[HISS] Co2Ga3 (P-3m1): unit cell volume (Z = 1) = 65.01 Å³